Task: estimate the r2SCAN result for Sr2MnRh4Sn3 (P-4m2).
Answer: ⟨V_Bader⟩(Sr) 18.6 Å3, ⟨V_Bader⟩(Mn) 15.1 Å3, ⟨V_Bader⟩(Rh) 24.0 Å3 and ⟨V_Bader⟩(Sn) 22.3 Å3